We ran PET-OMat-S (machine-learned potential) on Ti$_{6}$ZnAs$_{2}$ (P$\bar{6}$2m) and found that its volume of the conventional unit cell (9 atoms) is 146.7 Å³.
When CaZn$_{2}$Sb$_{2}$ (P$\bar{3}$m1) is calculated with DFT-r2SCAN, the unit cell volume is 127.5 Å³, the number of atoms in the cell is 5 and the volume per atom is 25.49 Å³.
When Lu$_{2}$Co$_{2}$O$_{7}$ (Fd$\bar{3}$m) is calculated with DFT-r2SCAN, the unit cell volume is 913.4 Å³ and the number of formula units Z is 8.
We ran DFT-PBEsol on ZrRhAu$_{2}$ (P4/mmm) and found that its unit cell volume is 67.16 Å³, its number of atoms in the cell is 4 and its volume per atom is 16.79 Å³.
We ran DFT-PBEsol on WTa2Pt (P4/mmm) and found that its volume of the unit cell (4 atoms) is 65.73 Å³.
We ran DFT-HSE06 on Sr7CdAl12O24Se2 (R3m) and found that its unit cell volume (hexagonal axes, 138 atoms) is 2383 Å³ and its volume per atom is 17.27 Å³.
When Sc$_{2}$GeAs (R$\bar{3}$m) is calculated with DFT-r2SCAN, the cell volume V (hexagonal axes, Z = 3) is 248.6 Å³ and the volume per atom is 20.72 Å³.
When BrClO$_{4}$ (P2$_{1}$) is calculated with r²SCAN+D4, the unit cell volume is 220.3 Å³ and the number of formula units Z is 2.